r2SCAN+rVV10 run on C8H8BrNO4S (space group P-1, triclinic) finished: volume of the unit cell (Z = 2) = 478.9 Å³
PBE+D3(BJ) run on chromium(II) iodide (CrI2) (space group P2_1, monoclinic) finished: cell volume V (Z = 2) = 188.5 Å³, volume per atom = 31.41 Å³